{"formula": "beta-Ca(BH4)2", "sg": "P4_2/m, no. 84", "xc": "r²SCAN", "remark": "without LO-TO splitting", "highest-frequency Γ mode without LO–TO splitting [cm⁻¹]": 2489}
{"formula": "rhombohedral RaThBi2", "sg": "R-3m, no. 166", "xc": "r2SCAN+rVV10", "ΔEf [eV/atom]": -1.0}
{"formula": "CsAl(PO4)F", "sg": "P213", "xc": "HSEsol", "ΔEf [eV/atom]": -2.9}
{"formula": "Sr6PdAg", "sg": "P-31c", "xc": "r²SCAN", "Pd NQCC (absolute value) [MHz]": 11.6, "position of the highest-frequency peak in the palladium NQR spectrum [MHz]": 3.48, "electric field gradient (EFG) Vzz at silver nuclei [×10²¹ V/m²]": 0.70, "EFG asymmetry (Ag)": 0.00}
{"formula": "Mn2CoSn", "sg": "Imm2", "case": "at 300 K", "xc": "r²SCAN", "remark": "metallic, and in good metals electrons carry most of the heat; the lattice part leaves out scattering by electrons, so may be too high", "lattice thermal conductivity [W/mK]": 3.9, "isotope-pure lattice thermal conductivity (LTC) [W/mK]": 3.9, "lattice contribution to the thermal conductivity with 100 nm grains [W/mK]": 3.3, "phonon thermal diffusivity [mm²/s]": 1.5, "heat capacity at constant volume (Cv) [MJ/(m³ K)]": 2.60, "heat-capacity-weighted anharmonic linewidth (% of frequency)": 2.2}
{"formula": "cubic V2MoRe", "sg": "F-43m, no. 216", "case": "constrained to the V2MoCr lattice", "xc": "mBEEF", "calculated band gap [eV]": 0.0}
{"formula": "Ti3Se", "sg": "Cmcm", "xc": "optPBE-vdW", "electronic density of states near the Fermi level (within about 0.2 eV) [states/eV per atom]": 0.820}
{"formula": "AlInAs2 (001) [zincblende (100)] on top of monoclinic Al2O3 (100)", "xc": "r2SCAN+rVV10 with HSE06 band edges", "valence band discontinuity ΔEv (positive if higher in AlInAs2) [eV]": 3.75, "conduction band discontinuity ΔEc (positive if higher in AlInAs2) [eV]": -1.49}
{"formula": "monoclinic AgAlP2Se6", "sg": "C2, no. 5", "xc": "r2SCAN+rVV10 shifted to the HSE06 gap", "calculated energy difference ΔE (absorption onset minus band gap) [eV]": 0.54, "absorption threshold for vertical transitions at α = 10 μm⁻¹ [eV]": 2.76, "coefficient of direct absorption for 589 nm light [per μm]": 0.00, "theoretical maximum power conversion efficiency of a 0.5 μm thick solar cell from direct absorption [%]": 9.2}
{"formula": "cubic Ti6IrBi", "sg": "Pm-3, no. 200", "xc": "HSE06", "ΔEf [eV/atom]": -0.4}
{"formula": "trigonal CuPtF6", "sg": "P-31c, no. 163", "xc": "PBEsol", "electronic density of states near the Fermi level (within about 0.4 eV) [states/eV per atom]": 0.401, "near-EF spin polarization [%]": -79.35, "largest single-site spin moment (m_max) [μ_B]": 0.668}
{"formula": "hexagonal Ba4Nb2O9", "sg": "P6_3/m, no. 176", "case": "O vacancy defect, 12i site, fractional coordinates 0.11, 0.36, 0.61, growth regime where this defect forms most readily", "xc": "r2SCAN with HSE06 band edges", "remark": "further charges may be stable", "formation energy for EF in the middle of the band gap [eV]": -1.13}